DFT results

Task: estimate the r2SCAN meta-GGA result for CdThLi₂ in Fm3̄m, No. 225.
Answer: volume of the unit cell 341.9 Å³, number of formula units Z 4 and volume per atom 21.37 Å³

Task: estimate the r2SCAN meta-GGA result for Al₂Nb in P2/m, No. 10.
Answer: conventional cell volume (Z = 2) 96.34 Å³ and volume per atom 16.06 Å³

Task: estimate the DFT-LDA result for Sc₂Se₃ in R3̄c, No. 167.
Answer: volume of the unit cell (hexagonal axes) 682.6 Å³ and number of formula units Z 6

Task: estimate the r2SCAN+rVV10 result for SnAs₂S in R3m, No. 160.
Answer: unit-cell volume (hexagonal axes, Z = 3) 286.9 Å³

Task: estimate the r2SCAN+rVV10 result for cubic AlCs₃F₆ in Fm3̄m, No. 225.
Answer: unit cell volume 775.6 Å³ and number of atoms in the cell 40

Task: estimate the BEEF-vdW result for GaInAs₂ in Cmmm, No. 65.
Answer: cell volume 1367 Å³ and number of formula units Z 12

Q: What does r2SCAN meta-GGA give for Co₅HfB₂ in Immm, No. 71?
A: The unit-cell volume (16 atoms) is 167.5 Å³.

Q: What does DFT-LDA give for FeKCsGeTe₄ in I222, No. 23?
A: The unit cell volume (Z = 2) is 507.7 Å³ and the volume per atom is 31.73 Å³.

Q: What does PET-OMat-S (machine-learned potential) give for Al₃Pd₅ in Pbam, No. 55?
A: The volume of the unit cell (16 atoms) is 234.3 Å³ and the volume per atom is 14.65 Å³.

Q: What does DFT (PBEsol) give for α-SnO in P4/nmm?
A: The volume of the conventional unit cell (Z = 2) is 68.76 Å³ and the volume per atom is 17.19 Å³.

Task: estimate the rMS-RPBEl result for V₄MoSc in F4̄3m, No. 216.
Answer: unit-cell volume 366.1 Å³ and number of formula units Z 4

Q: What does r2SCAN meta-GGA give for Nb₂S₃ in C2/m, No. 12?
A: The cell volume (20 atoms) is 361.0 Å³.